Computed values

GaIn3As2Sb2 [Amm2], +1% biaxial strain in the (010) plane
functional: DFT-r2SCAN
E_strained − E_unstrained: 1.865 meV/atom
average in-plane stress (σ_xx + σ_yy)/2 (tensile > 0): 0.988 GPa

Hf2WGa3 [R-3m]
functional: DFT-HSE06
lowest q = 0 optical phonon frequency ν_opt (minus sign if imaginary): 76.83 cm⁻¹

H2SeO4 [P212121]
functional: DFT-HSE06
calculated bandgap energy: 5.7 eV

MoSSe/ZrSe2 vdW heterojunction
functional: r2SCAN+rVV10 with HSE06 band edges
remark: this method failed a lab check: barrier for holes
valence band offset E_v(ZrSe2) − E_v(MoSSe): -0.355 eV

AlGa2N2P [Imm2], +2.4% biaxial strain in the (001) plane
functional: DFT-HSE06
calculated bandgap energy: 1.3 eV

tetragonal Cu2ZnSiTe4(001) with a cubic TiC(100) overlayer
functional: r2SCAN+rVV10
remark: this method failed a lab check: work of separation
work of separation W_sep: 1.02 J/m²

MgZn6O7 [R3m], neutral Zn vacancy (site 5 of 6), 42-atom cell, from the pure elements
functional: MACE-MPA-0+D3(BJ) (machine-learned potential)
E_form: 5.0 eV

Pb6Cd2SeTe7 [Pm], neutral Te-on-Pb antisite (site 5 of 6), 32-atom cell
functional: DFT-r2SCAN
mean outward relaxation of the nearest neighbours around the defect: 0.004 Å
maximum change in position of a host atom: 0.698 Å

YSmNa2Te4 [P2/m]
functional: r2SCAN+rVV10
remark: 4f levels left out
energy above hull (E_hull): 1 meV/atom
ρ: 5.23 g cm⁻³
formation energy with SOC: -1.564 eV atom⁻¹

IrLaO3 [Pnma], holes in the valence band
functional: HSE06 with spin–orbit coupling
peak relaxation-time-normalized power factor at room temperature: 6.2 ×10¹⁰ W/(m K² s)
peak relaxation-time-normalized power factor at 600 K: 17 ×10¹⁰ W/(m K² s)
peak relaxation-time-normalized power factor at 900 K: 25 ×10¹⁰ W/(m K² s)

AcLi2BSe4 [I-42m]
functional: DFT-HSE06
calculated bandgap energy: 2.2 eV

GaIn3Mg2O8 [R-3m], neutral Ga on the In site, 56-atom cell
functional: SG4
calculated largest energy gap near the Fermi level: 1.965 eV
calculated HOMO-LUMO gap: 1.965 eV

Nd2Si2O7 [P21/c]
functional: DFT-r2SCAN
static dielectric constant ε_0: 12

AmCu2Ba2TlO7 [Pmm2]
functional: r2SCAN+U
nearest-neighbour bond length d(Cu–O): 1.95 Å
nearest-neighbour bond length d(Tl–O): 2.11 Å
nearest-neighbour bond length d(Am–O): 2.44 Å
nearest-neighbour bond length d(Ba–O): 2.63 Å

TaTiNb22 [C2/m]
functional: DFT-r2SCAN
ρ: 8.750 g cm⁻³
mean NN distance: 2.840 Å
length of lattice vector a: 9.342 Å
cell length b: 13.20 Å
unit-cell parameter c: 7.370 Å
β (conventional cell): 108.4 °

AuCu5Pt6 [Immm]
functional: DFT-r2SCAN
perceptual lightness L*: 83
a* value: 2
color parameter b*: 6
CIELAB chroma C*: 7